Computed values

hybrid DFT (HSE06) run on Ba3MgTa2O9 in P-3m1 finished: electronic dielectric constant = 4.06, refractive index (RI) = 2.02, Δn = 0.020, reflectance in the transparent region below the gap = 0.113, electronic polarizability volume = 24.8 Å³ per formula unit
r2SCAN and r2SCAN+rVV10 run on KNaTe in Pnma finished: electronic dielectric constant = 4.00, vibrational part of the static dielectric constant = 3.71, refractive index (RI) = 2.00, Δn = 0.010, reflectance in the transparent region below the gap = 0.111, electronic polarizability volume = 11.9 Å³ per formula unit
r2SCAN and HSE06 run on BaRu₂Xe₅F₂₂ in Fmmm finished: electronic dielectric constant = 2.39, vibrational part of the static dielectric constant = 3.48, refractive index (RI) = 1.55, Δn = 0.120, reflectance in the transparent region below the gap = 0.046, electronic polarizability volume = 43.1 Å³ per formula unit
r2SCAN and HSE06 run on Ca₂Cu(PO₄)₂ in P1̄ finished: electronic dielectric constant = 2.69, vibrational part of the static dielectric constant = 3.97, refractive index (RI) = 1.64, Δn = 0.085, reflectance in the transparent region below the gap = 0.059, electronic polarizability volume = 14.5 Å³ per formula unit
r2SCAN and r2SCAN+rVV10 run on GeAs₂ in Pbam finished: electronic dielectric constant = 12.4, vibrational part of the static dielectric constant = 0.71, refractive index (RI) = 3.53, Δn = 0.321, reflectance in the transparent region below the gap = 0.311, electronic polarizability volume = 13.6 Å³ per formula unit
hybrid DFT (HSE06) run on titanite (CaTiSiO₅) in C2/c finished: electronic dielectric constant = 3.81, refractive index (RI) = 1.95, Δn = 0.183, reflectance in the transparent region below the gap = 0.104, electronic polarizability volume = 10.6 Å³ per formula unit [lab value: refractive index = 1.907 (sphene (titanite), at 589 nm, middle principal value); CaTiSiO5 (sphene (titanite), P21/c): size of the birefringence = 0.12 (single crystal, at 589 nm)]
r2SCAN+U and HSE06 run on Ga₂CrMoO₆ in C2/c finished: electronic dielectric constant = 4.20, vibrational part of the static dielectric constant = 4.88, refractive index (RI) = 2.05, Δn = 0.135, reflectance in the transparent region below the gap = 0.118, electronic polarizability volume = 13.9 Å³ per formula unit
hybrid DFT (HSE06) run on ZnIn₂TiO₆ in R3 finished: electronic dielectric constant = 4.45, refractive index (RI) = 2.11, Δn = 0.106, reflectance in the transparent region below the gap = 0.127, electronic polarizability volume = 14.8 Å³ per formula unit
hybrid DFT (HSE06) run on Zn₂TeS in Cm finished: electronic dielectric constant = 6.36, refractive index (RI) = 2.52, Δn = 0.017, reflectance in the transparent region below the gap = 0.187, electronic polarizability volume = 14.5 Å³ per formula unit
hybrid DFT (HSE06) run on ZnTiF₆ in R3̄ finished: electronic dielectric constant = 2.38, refractive index (RI) = 1.54, Δn = 0.012, reflectance in the transparent region below the gap = 0.046, electronic polarizability volume = 7.78 Å³ per formula unit
DFT (r2SCAN) run on LiNdTiO₄ in P4/nmm finished: electronic dielectric constant = 4.51, vibrational part of the static dielectric constant = 17.5, refractive index (RI) = 2.12, Δn = 0.072, reflectance in the transparent region below the gap = 0.130, electronic polarizability volume = 10.8 Å³ per formula unit
hybrid DFT (HSE06) run on Mg2Al3CrS8 in R-3m finished: electronic dielectric constant = 5.41, refractive index (RI) = 2.33, Δn = 0.095, reflectance in the transparent region below the gap = 0.159, electronic polarizability volume = 37.5 Å³ per formula unit
DFT (r2SCAN) run on Pb2Sb2O7 in Ima2 finished: electronic dielectric constant = 4.97, vibrational part of the static dielectric constant = 19.2, refractive index (RI) = 2.23, Δn = 0.027, reflectance in the transparent region below the gap = 0.145, electronic polarizability volume = 21.1 Å³ per formula unit
r2SCAN and r2SCAN+rVV10 run on ZrTeS₂ in P2₁/m finished: electronic dielectric constant = 14.1, vibrational part of the static dielectric constant = 9.95, refractive index (RI) = 3.75, Δn = 2.093, reflectance in the transparent region below the gap = 0.335, electronic polarizability volume = 18.1 Å³ per formula unit
hybrid DFT (HSE06) run on La₃MnInS₇ in P6₃ finished: electronic dielectric constant = 6.23, refractive index (RI) = 2.50, Δn = 0.032, reflectance in the transparent region below the gap = 0.183, electronic polarizability volume = 43.6 Å³ per formula unit
r2SCAN and r2SCAN+rVV10 run on TeSe in P1 finished: electronic dielectric constant = 18.4, vibrational part of the static dielectric constant = 5.68, refractive index (RI) = 4.29, Δn = 1.005, reflectance in the transparent region below the gap = 0.387, electronic polarizability volume = 12.3 Å³ per formula unit [lab value: TeSe (phase not stated): refractive index = 2.8 (film, at 550 nm)]
hybrid DFT (HSE06) run on LaBiO2S in P3m1 finished: electronic dielectric constant = 6.24, refractive index (RI) = 2.50, Δn = 0.003, reflectance in the transparent region below the gap = 0.183, electronic polarizability volume = 14.6 Å³ per formula unit
hybrid DFT (HSE06) run on pyrite-type ZnSe₂ finished: electronic dielectric constant = 9.15, refractive index (RI) = 3.02, Δn = 0.000, reflectance in the transparent region below the gap = 0.253, electronic polarizability volume = 10.9 Å³ per formula unit
r2SCAN and r2SCAN+rVV10 run on Al₂SnTe in I4̄2d finished: electronic dielectric constant = 11.4, vibrational part of the static dielectric constant = 2.02, refractive index (RI) = 3.37, Δn = 0.042, reflectance in the transparent region below the gap = 0.295, electronic polarizability volume = 22.2 Å³ per formula unit
r2SCAN+U and HSE06 run on CuCo₂(AsO₄)₂ in P1̄ finished: electronic dielectric constant = 3.46, vibrational part of the static dielectric constant = 3.88, refractive index (RI) = 1.86, Δn = 0.115, reflectance in the transparent region below the gap = 0.090, electronic polarizability volume = 16.8 Å³ per formula unit
r2SCAN and r2SCAN+rVV10 run on W3Se4S2 in P-6m2 finished: electronic dielectric constant = 10.9, vibrational part of the static dielectric constant = 0.09, refractive index (RI) = 3.30, Δn = 1.404, reflectance in the transparent region below the gap = 0.287, electronic polarizability volume = 33.6 Å³ per formula unit
r2SCAN+U and HSE06 run on CrTiSnO6 in P42nm (remark: has imaginary modes) finished: electronic dielectric constant = 6.04, refractive index (RI) = 2.46, Δn = 0.007, reflectance in the transparent region below the gap = 0.178, electronic polarizability volume = 14.4 Å³ per formula unit, highest infrared-active longitudinal optical mode frequency = 822 cm-1
hybrid DFT (HSE06) run on KO₃ in I4/mcm finished: electronic dielectric constant = 2.24, refractive index (RI) = 1.50, Δn = 0.198, reflectance in the transparent region below the gap = 0.039, electronic polarizability volume = 4.57 Å³ per formula unit
hybrid DFT (HSE06) run on SrRuF₆ in C2 finished: electronic dielectric constant = 2.28, refractive index (RI) = 1.51, Δn = 0.029, reflectance in the transparent region below the gap = 0.041, electronic polarizability volume = 8.90 Å³ per formula unit
r2SCAN and HSE06 run on NiAs-type MnSe finished: electronic dielectric constant = 8.47, vibrational part of the static dielectric constant = 13.2, refractive index (RI) = 2.91, Δn = 0.028, reflectance in the transparent region below the gap = 0.239, electronic polarizability volume = 6.72 Å³ per formula unit [lab value: MnSe (Fm-3m): refractive index = 3.12 (at 589 nm); MnSe (α, Fm-3m): electronic permittivity = 8 (between 0.1 and 1.0 eV, infrared reflectivity dispersion analysis)]
hybrid DFT (HSE06) run on Ni2In-type Rb₂S finished: electronic dielectric constant = 3.50, refractive index (RI) = 1.87, Δn = 0.044, reflectance in the transparent region below the gap = 0.092, electronic polarizability volume = 10.3 Å³ per formula unit
hybrid DFT (HSE06) run on Ba₂Mn₂OSe₂F₂ in I4/mmm finished: electronic dielectric constant = 4.59, refractive index (RI) = 2.14, Δn = 0.204, reflectance in the transparent region below the gap = 0.132, electronic polarizability volume = 23.3 Å³ per formula unit
DFT (r2SCAN) run on K₄CdV₅O₁₅Cl in P4 finished: electronic dielectric constant = 3.31, vibrational part of the static dielectric constant = 11.7, refractive index (RI) = 1.82, Δn = 0.221, reflectance in the transparent region below the gap = 0.085, electronic polarizability volume = 45.8 Å³ per formula unit
DFT (r2SCAN) run on BaY₂Si₂O₇F₂ in P1̄ finished: electronic dielectric constant = 3.01, vibrational part of the static dielectric constant = 6.87, refractive index (RI) = 1.73, Δn = 0.027, reflectance in the transparent region below the gap = 0.072, electronic polarizability volume = 17.9 Å³ per formula unit
DFT (r2SCAN) run on delafossite AgScO2 in R-3m finished: electronic dielectric constant = 5.38, vibrational part of the static dielectric constant = 6.85, refractive index (RI) = 2.32, Δn = 0.092, reflectance in the transparent region below the gap = 0.158, electronic polarizability volume = 7.81 Å³ per formula unit
hybrid DFT (HSE06) run on SiS in Cmc21 finished: electronic dielectric constant = 5.99, refractive index (RI) = 2.45, Δn = 0.533, reflectance in the transparent region below the gap = 0.176, electronic polarizability volume = 6.60 Å³ per formula unit
r2SCAN+U and HSE06 run on CrSnSbO₆ in P4₂nm finished: electronic dielectric constant = 4.20, vibrational part of the static dielectric constant = 6.31, refractive index (RI) = 2.05, Δn = 0.129, reflectance in the transparent region below the gap = 0.118, electronic polarizability volume = 12.5 Å³ per formula unit